{"compound": "Sc3HfZr2Ru3Ir3", "space_group": "No. 44", "method": "DFT-PBEsol", "cell volume V [Å³]": 396.3, "number of atoms in the cell": 24, "volume per atom [Å³]": 16.51}
{"compound": "BeCd4SeTe4", "space_group": "No. 44", "method": "DFT-PBEsol", "unit cell volume (20 atoms) [Å³]": 604.0}
{"compound": "LiAuF2", "space_group": "No. 166", "method": "hybrid DFT (HSE06)", "unit-cell volume (hexagonal axes) [Å³]": 147.7, "number of atoms in the cell": 12}
{"compound": "PdCrO2 delafossite", "method": "DFT (r2SCAN)", "unit cell volume (hexagonal axes, Z = 3) [Å³]": 133.9}
{"compound": "Hf5AlSn2", "space_group": "I4/mcm", "method": "DFT (r2SCAN)", "unit cell volume [Å³]": 671.7, "number of atoms in the cell": 32, "volume per atom [Å³]": 20.99}
{"compound": "MgZn2O3", "space_group": "P3m1", "method": "DFT-PBE", "unit cell volume [Å³]": 147.9, "number of atoms in the cell": 12, "volume per atom [Å³]": 12.33}
{"compound": "AlSbO4", "space_group": "No. 109", "method": "DFT (r2SCAN)", "volume of the unit cell (24 atoms) [Å³]": 245.0, "volume per atom [Å³]": 10.21}
{"compound": "Co2NiSi6", "space_group": "No. 164", "method": "DFT-PBEsol", "cell volume V [Å³]": 113.3, "number of formula units Z": 1}
{"compound": "MgCd2HgS4", "space_group": "Cm", "method": "DFT (r2SCAN)", "conventional cell volume (16 atoms) [Å³]": 398.2}
{"compound": "Tl3InGa2I6", "space_group": "No. 12", "method": "r2SCAN+rVV10", "unit cell volume (24 atoms) [Å³]": 940.3}
{"compound": "LaAuS", "space_group": "R-3m", "method": "r2SCAN+rVV10", "unit cell volume (hexagonal axes, 18 atoms) [Å³]": 459.9}
{"compound": "Mg2PdZnGe2", "space_group": "No. 115", "method": "DFT (r2SCAN)", "cell volume V (6 atoms) [Å³]": 105.0}